First-principles data

CrFe5Co6 (space group Immm) | r²SCAN | energy above hull 39 meV/atom | cohesive energy 4.74 eV/atom | states at Fermi level 0.30 per eV per atom | unenhanced Sommerfeld coefficient 8.5 mJ/(mol K²) | density 8.25 g/cm³